HSE06 predicts that orthorhombic InZn2Ni6Sc3 (space group #71) has a cell volume V of 339.5 Å³, a number of formula units Z of 2 and a volume per atom of 14.15 Å³.

PET-OMat-S (machine-learned potential) gives tetragonal Au2Co4MnMgN2 (space group #139) a cell volume V (Z = 2) of 237.9 Å³.

optB88-vdW gives CdCl2-type CdBr2 a cell volume V (hexagonal axes) of 264.6 Å³ and a number of atoms in the cell of 9.

LDA gives orthorhombic Br4ICl3 (space group #44) a cell volume V of 438.3 Å³ and a number of atoms in the cell of 16.

r2SCAN+rVV10 gives triclinic V7Li2Si4S16 (space group #1) a cell volume V of 525.8 Å³ and a number of formula units Z of 1.

LDA predicts that Pt8Li (space group I4/mmm) has a cell volume V (18 atoms) of 258.7 Å³.

r2SCAN+rVV10 predicts that monoclinic VOF3 (space group #6) has a cell volume V (Z = 4) of 240.8 Å³.

PET-MAD-S 1.6 (machine-learned potential) predicts that monoclinic Au2Ag2LaLi3 (space group #12) has a cell volume V of 302.2 Å³, a number of formula units Z of 2 and a volume per atom of 18.89 Å³.

PBEsol predicts that rhombohedral Ga3ScCdMgO8 (space group #160) has a cell volume V (hexagonal axes, 42 atoms) of 477.6 Å³ and a volume per atom of 11.37 Å³.

MACE-MPA-0 (machine-learned potential) gives RhNi2Zn3 (space group P4/mmm) a cell volume V (Z = 1) of 76.22 Å³ and a volume per atom of 12.70 Å³.

PBEsol gives orthorhombic PtPd3S4 (space group #69) a cell volume V (Z = 4) of 587.5 Å³ and a volume per atom of 18.36 Å³.

HSE06 gives rhombohedral Mo2TaN3 (space group #155) a cell volume V (hexagonal axes) of 182.6 Å³ and a number of formula units Z of 3.

LDA predicts that monoclinic V2MnNiO7 (space group #5) has a cell volume V (Z = 2) of 245.3 Å³.

PET-MAD-S 1.6 (machine-learned potential) gives Al2NbB4 (space group Immm) a cell volume V of 130.5 Å³ and a number of formula units Z of 2.

rigid-ion Morse (force field) gives orthorhombic ordered Zr0.5Ti0.5O2 (space group #31) a cell volume V (12 atoms) of 231.5 Å³.

rSCAN gives trigonal Ag2LaSrP2 (space group #164) a cell volume V of 137.9 Å³ and a number of atoms in the cell of 6.

r2SCAN+rVV10 predicts that rhombohedral Na2HfB2O6 (space group #148) has a cell volume V (hexagonal axes, 33 atoms) of 361.3 Å³ and a volume per atom of 10.95 Å³.

r2SCAN predicts that Sc5MgRh4 (space group P4/mmm) has a cell volume V of 179.2 Å³, a number of atoms in the cell of 10 and a volume per atom of 17.92 Å³.

PET-MAD-S 1.6 (machine-learned potential) gives trigonal Nb2TaSi3C6 (space group #156) a cell volume V of 147.1 Å³, a number of formula units Z of 1 and a volume per atom of 12.26 Å³.

LDA gives cubic FeMn (space group #221) a cell volume V of 20.61 Å³ and a number of atoms in the cell of 2.

r2SCAN predicts that LaPt3B2 (space group P6/mmm) has a cell volume V of 88.14 Å³ and a number of formula units Z of 1.

r2SCAN gives Ba5BeTa24O66 (space group P1) a cell volume V (96 atoms) of 1280 Å³ and a volume per atom of 13.33 Å³.

r2SCAN predicts that rhombohedral Al3Ni4Ti (space group #166) has a cell volume V (hexagonal axes, 24 atoms) of 291.1 Å³.

r2SCAN+rVV10 predicts that monoclinic TaMn2As2F3 (space group #8) has a cell volume V (16 atoms) of 259.4 Å³.